According to CHGNet 0.3.0 (machine-learned potential), trigonal Au1 Co1 Cu2 Sn4 (space group #156) has a unit cell volume of 157.7 Å³ and a number of atoms in the cell of 8.

According to r2SCAN, rhombohedral Li7 Mo4 N8 (space group #166) has a unit cell volume (hexagonal axes) of 506.7 Å³ and a number of formula units Z of 3.

At the PET-OMat-S (machine-learned potential) level, LuZr3Al8 (space group P3m1) shows a unit cell volume (Z = 1) of 217.5 Å³ and a volume per atom of 18.12 Å³.

At the PET-OMAD-S (machine-learned potential) level, chalcopyrite ZnGeSb₂ shows a unit cell volume (Z = 4) of 449.6 Å³.